Calculated properties

crystal; symmetry; functional; result
Hf4AlP; I422; r²SCAN; conventional cell volume (12 atoms) 225.1 Å³
Rb4NaTl3Br8; R-3m; r2SCAN+rVV10; "cell volume V (hexagonal axes, Z = 3) 1768 Å³; volume per atom 36.84 Å³"
FeCo; No. 221; EAM (force field); "unit cell volume 22.75 Å³; number of formula units Z 1; volume per atom 11.37 Å³"
ordered Mg0.2Hg0.4Zn0.4Te; No. 160; r2SCAN+D3(BJ); conventional cell volume (hexagonal axes, 30 atoms) 951.0 Å³
MoO3; P63/m; r2SCAN+U+rVV10; unit-cell volume (Z = 6) 359.3 Å³
NbW3Si8; No. 10; PBEsol; volume of the conventional unit cell (12 atoms) 163.8 Å³
Mo2VTi2; No. 166; PBEsol; "volume of the unit cell (hexagonal axes) 224.5 Å³; number of atoms in the cell 15"
LuZr3N4; Pm-3m; OFR2; cell volume V (Z = 1) 97.05 Å³
Cu6TaTi2; No. 191; SCAN+rVV10; "unit cell volume 115.9 Å³; number of atoms in the cell 9"
PbB2Se4; I422; r²SCAN; conventional cell volume (14 atoms) 312.9 Å³
MnAgNa2O3; No. 136; PBE+U; "conventional cell volume 379.7 Å³; number of formula units Z 4"
Cd3HgSe2Te2; Pmm2; MACE-MPA-0 (machine-learned potential); "conventional cell volume 268.6 Å³; number of atoms in the cell 8"
MgSr3Ba4Si4; No. 6; r²SCAN; unit cell volume (Z = 1) 409.4 Å³
Ce3Cs2S6; No. 12; r2SCAN+rVV10; "volume of the conventional unit cell (22 atoms) 733.3 Å³; volume per atom 33.33 Å³"
IrNdP; No. 109; r²SCAN; "unit cell volume 238.6 Å³; number of atoms in the cell 12"
CaPdAuGe2; I-4m2; r²SCAN; unit cell volume (10 atoms) 195.4 Å³
Hf2Mg2SrO7; No. 139; MACE-MPA-0 (machine-learned potential); "unit cell volume 306.9 Å³; number of formula units Z 2"
Nb2MnPt3; Cmmm; r²SCAN; "unit cell volume 187.9 Å³; number of atoms in the cell 12"
HfCl2Br2; P2/c; PET-MAD-S 1.6+D3(BJ) (machine-learned potential); unit-cell volume (10 atoms) 300.5 Å³
Ti4Ge3C; No. 6; PET-OMAD-S (machine-learned potential); "volume of the unit cell 132.0 Å³; number of formula units Z 1"
nickel disulfide; No. 164; r2SCAN+rVV10; "unit cell volume 46.89 Å³; number of formula units Z 1"
Sn4VTa3; No. 38; PET-OMat-S (machine-learned potential); "unit cell volume 355.2 Å³; number of atoms in the cell 16"
NiBa2TeO6; No. 166; r2SCAN+U; "cell volume V (hexagonal axes) 839.4 Å³; number of formula units Z 6"
CuHfSc2; No. 123; r²SCAN; cell volume (Z = 1) 80.34 Å³